DFT results

TaSe3 (P21/m) was studied in r2SCAN+rVV10, where its mean on site force constant (Ta) equals 249 N/m and its mean on site force constant (Se) equals 146 N/m. triclinic La3TaO7 (P-1) was studied in r2SCAN meta-GGA, where its mean on site force constant (La) equals 199 N/m, its mean on site force constant (Ta) equals 425 N/m and its mean on site force constant (O) equals 161 N/m. Within r2SCAN+rVV10, rhombohedral LaY2ScSe6 (R3) is found to have a mean on site force constant (La) of 111 N/m, a mean on site force constant (Y) of 119 N/m, a mean on site force constant (Sc) of 100 N/m and a mean on site force constant (Se) of 92 N/m. Within r2SCAN+rVV10, rhombohedral CdZnSe2 (R3m) is found to have a mean on site force constant (Cd) of 103 N/m, a mean on site force constant (Zn) of 86 N/m and a mean on site force constant (Se) of 129 N/m. orthorhombic K2Li14Pb3O14 (Immm) was studied in r2SCAN meta-GGA, where its mean on site force constant (K) equals 25 N/m, its mean on site force constant (Li) equals 89 N/m, its mean on site force constant (Pb) equals 362 N/m and its mean on site force constant (O) equals 151 N/m. Within r2SCAN meta-GGA, tetragonal TbCr4Al8 (I4/mmm) is found to have a mean on site force constant (Tb) of 106 N/m, a mean on site force constant (Cr) of 159 N/m and a mean on site force constant (Al) of 116 N/m. Within r2SCAN meta-GGA, lacunar spinel AlMo4S8 (F-43m) is found to have a mean on site force constant (Al) of 194 N/m, a mean on site force constant (Mo) of 356 N/m and a mean on site force constant (S) of 194 N/m. CuInF6 (R-3) was studied in r2SCAN meta-GGA, where its mean on site force constant (Cu) equals 399 N/m, its mean on site force constant (In) equals 311 N/m and its mean on site force constant (F) equals 134 N/m.